Simulation summary

Crystal; Symmetry; Method; Band centre from the valence band top (filled shells, Br 4p) [eV]
ordered InI0.75Br0.25; P2/c; r2SCAN+rVV10; -3.28